Task: estimate the optPBE-vdW result for V2NiPt3Si6 (No. 42) (remark: another spin order may be lower).
Answer: total magnetic moment 1.55 μB per formula unit

Q: What does r2SCAN+rVV10 give for Cu2MnHfS4 (No. 7)?
A: The net magnetic moment is 0.00 μB/formula unit.

Task: estimate the DFT (r2SCAN) result for Re2Tc5Os2Ge (Amm2).
Answer: net magnetic moment 0.00 μB/formula unit

Q: What does DFT (r2SCAN) give for Ni3Ti-type HfPd3?
A: The magnetic moment is 0.00 μB per formula unit.

Q: What does DFT (r2SCAN) give for Tb6OsIr (No. 26) (remark: 4f moments left out)?
A: The net moment is 0.00 μB/formula unit.

Task: estimate the PBE+U result for Mn3ZnFe8O16 (No. 160).
Answer: total magnetic moment 25.00 μB per formula unit

Q: What does DFT (r2SCAN) give for La6Al14Sn18Ge2Sb19 (No. 164)?
A: The net magnetic moment is 0.00 μB per formula unit.

Task: estimate the rev-vdW-DF2 result for Pd2OCl2 (I41/amd).
Answer: total magnetic moment 0.00 μB per formula unit

Task: estimate the DFT (r2SCAN) result for Sc2Ti3B2C4 (P63/mmc).
Answer: magnetic moment per formula unit 0.00 μB

Q: What does WC give for half-Heusler MnRhSb?
A: The total spin moment per formula unit is 3.35 μB.

Task: estimate the r2SCAN+rVV10 result for KSrP3O9 (P-1).
Answer: total magnetic moment 0.00 μB/formula unit

Q: What does DFT (r2SCAN) give for FeZnAs (P4/nmm)?
A: The magnetic moment is 0.00 μB/formula unit.

Q: What does DFT-PBEsol give for SrCo2GeSi (No. 107)?
A: The net magnetic moment is 0.00 μB per formula unit.

Task: estimate the r2SCAN+U result for La2Mn3O6 (No. 2).
Answer: total magnetic moment 0.00 μB per formula unit

Q: What does r2SCAN+rVV10 give for KC5F3 (No. 147)?
A: The net magnetic moment is 0.00 μB/formula unit.

Q: What does DFT (r2SCAN) give for Rb2Zn2O3 (No. 12)?
A: The magnetic moment is 0.00 μB/formula unit.

Task: estimate the r2SCAN+rVV10 result for Nb3O2Te4 (No. 12) (remark: the magnetic order is undecided).
Answer: magnetic moment 0.00 μB/formula unit

Task: estimate the DFT (r2SCAN) result for Ti2Ge3Si (No. 20).
Answer: net moment per formula unit 0.00 μB

Task: estimate the r2SCAN+rVV10 result for Hf2Ir2GeSe (P-4m2).
Answer: magnetic moment per formula unit 0.00 μB

Q: What does DFT (r2SCAN) give for SrAc2S4 (No. 63)?
A: The net moment per formula unit is 0.00 μB.

Task: estimate the DFT-PBEsol result for FeCo5Ni6 (No. 71) (remark: another spin order may be lower).
Answer: magnetic moment per formula unit 15.00 μB

Task: estimate the DFT (r2SCAN) result for Sr2FeRuO6 (No. 225) (remark: other calculations of this phase find no net moment).
Answer: net moment per formula unit 7.97 μB

Task: estimate the r2SCAN+rVV10 result for Rb3Ce2BiSe6 (No. 12).
Answer: total magnetic moment 0.00 μB per formula unit

Q: What does r2SCAN+U give for NaCr2O4 (No. 74)?
A: The net moment per formula unit is 5.00 μB.